Within r2SCAN, PtAu₅ (Cmmm, #65) is found to have a d_max from Au to its first coordination shell of 2.936 Å.